First-principles data

DFT (r2SCAN) gives Y5Pt2Au in I4/mcm a net spin magnetisation including spin-orbit coupling of 0.63 μB per formula unit.
r2SCAN with spin–orbit coupling gives hole-type charge carriers in GeRuSe in Pmn21 (remark: The undoped crystal's own electrons and holes change the coefficient by 10 μV/K or more up to 10¹⁸ per cm³ at 600 K and up to 10²⁰ at 900 K, and the second set's often at heavier doping and lower temperature too. Those values, of which some even have their sign reversed, hang on the gap, and on giving electrons and holes the same relaxation time. r2SCAN usually makes a gap too narrow. HSE06 gives these bands a gap of 1.10 eV) a S (300 K, doping 1e+18 cm⁻³) of 646 μV/K, a S (300 K, doping 1e+19 cm⁻³) of 449 μV/K, a S (300 K, doping 1e+20 cm⁻³) of 258 μV/K and a S (300 K, doping 1e+21 cm⁻³) of 113 μV/K.
r2SCAN+D3(BJ)-ATM+SOC gives Y5Zn2Bi in I4/mcm a density of states N(E) averaged over approximately EF ± 0.4 eV of 0.798 states/eV per atom.
r2SCAN+U predicts that Ba2NdUO6 in C2/m has a total magnetic moment μ_tot excluding 4f electrons of 0.00 μB per formula unit.
DFT (r2SCAN) gives the (10-12) face of BaLa4Si3O13 in P63 a surface energy of 1.0 J/m^2.
r2SCAN+rVV10 shifted to the HSE06 gap predicts that MgScInI6 in P312 has a RI (long-wavelength limit) of 2.22, an ε_inf of 4.94, a refractive index at a wavelength of 589 nm of 2.41, a zero-frequency electronic birefringence Δn(0) of 0.013, an optical anisotropy Δn (589 nm) of 0.037 and a direct-transition absorption onset at α = 1 × 10⁴ cm⁻¹ of 2.56 eV.
rVV10 gives C5H8F4N2O in C2/c (at 0.5 GPa) (remark: without LO-TO splitting) a highest optical phonon frequency at Γ of 3046 cm⁻¹.
In the lab, In2Ge2O7 (C2/m) at ambient pressure shows a band gap of 4.43 eV. GW (G₀W₀@HSE06) predicts that indium digermanate (In2Ge2O7) in C2/m (at 9 GPa) has a calculated minimum direct energy gap of 5.186 eV.
r2SCAN+rVV10 gives BiAsTeSe2 in R3m a strain ε of the layer when freed from the bulk of -0.4 %, a bulk layer spacing d of 9.78 Å and a minimum interlayer atom–atom distance of 3.78 Å.
DFT (r2SCAN) gives HoAl in Pbcm a Ho 5d projected DOS at the Fermi level (states/eV per Ho atom) of 0.80 and an Al 3p projected DOS at the Fermi level (states/eV per Al atom) of 0.23.
SevenNet-0 (machine-learned potential) gives K2GaH5 in P4/mmm a volume of 16 Å³ per atom.
DFT (r2SCAN) predicts that ScPtIn in P-62m has a 11 component of the elastic stiffness tensor in Voigt notation of 188 GPa, a 12 component of the elastic stiffness tensor in Voigt notation of 112 GPa, a 13 component of the elastic stiffness tensor in Voigt notation of 105 GPa, a 33 component of the elastic stiffness tensor in Voigt notation of 116 GPa and a 44 component of the elastic stiffness tensor in Voigt notation of 50.9 GPa.